DFT results

| Formula | Symmetry | Functional | Result |
|---|---|---|---|
| orthorhombic SrGa2S2Se2 | No. 66 | optB88-vdW | conventional cell volume 724.7 Å³; number of atoms in the cell 28 |
| marcasite-type osmium diphosphide | No. 58 | AM05 | unit cell volume 86.70 Å³; number of atoms in the cell 6 |
| C49 hafnium disilicide | - | DFT-PBEsol | volume of the unit cell (Z = 4) 190.3 Å³ |
| SrSeO3 | Pnma | r²SCAN+rVV10 | unit-cell volume 304.8 Å³; number of atoms in the cell 20 |
| tetragonal PdNi2Cd3 | No. 123 | DFT (r2SCAN) | unit cell volume (Z = 1) 92.44 Å³ |
| tetragonal Au2AgIn2Sn | No. 115 | hybrid DFT (HSE06) | volume of the conventional unit cell 140.0 Å³; number of atoms in the cell 6; volume per atom 23.34 Å³ |
| trigonal InGa3P2As2 | No. 156 | r²SCAN+D4 | unit cell volume 181.0 Å³; number of atoms in the cell 8 |
| rhombohedral Sc2SnP | No. 166 | DFT (LDA) | unit cell volume (hexagonal axes) 243.6 Å³; number of formula units Z 3; volume per atom 20.30 Å³ |